Computed values

At the PBEsol level, SrNb2O6 (strontium metaniobate) (No. 12) shows an orientationally averaged refractive index in the long-wavelength limit of 2.043.